First-principles data

1. CaMoSbO6 in C2/c, at 300 K: r2SCAN+U 3rd-order/2nd-order force ratio in percent for thermal displacements with classical statistics 15, Γ_4ph as a percentage of Γ_total for heat-carrying phonons 4, Wigner coherence term as a percentage of total κL 13